crystal	symmetry	case	functional	work function φ [eV]
TiW2Re	Immm	(010) surface	DFT (r2SCAN)	4.66